Simulation summary

r²SCAN+U gives ZnVP2O7 [P21/c] an elastic constant (C44) of 52.4 GPa, an elastic constant (C55) of 67.0 GPa, an elastic constant (C66) of 71.3 GPa, an elastic constant (C15) of -19.9 GPa, an elastic constant (C25) of -26.7 GPa and an elastic constant (C35) of 26.2 GPa.
r²SCAN predicts that InPt6Ba2Ge [C2/m, monoclinic] has an elastic constant (C44) of 35.2 GPa, an elastic constant (C55) of 28.9 GPa, an elastic constant (C66) of 37.3 GPa, an elastic constant (C15) of -7.6 GPa, an elastic constant (C25) of -15.6 GPa and an elastic constant (C35) of -5.1 GPa.
r²SCAN predicts that MnCrWTa [F-43m, cubic] has an elastic constant (C11) of 531 GPa, an elastic constant (C12) of 148 GPa and an elastic constant (C44) of 103 GPa.
r²SCAN gives CrSr2N3 [P-1, triclinic] an elastic constant (C24) of 4.1 GPa, an elastic constant (C25) of 4.3 GPa, an elastic constant (C26) of 7.6 GPa, an elastic constant (C34) of 13.5 GPa, an elastic constant (C35) of -4.9 GPa and an elastic constant (C36) of 2.2 GPa.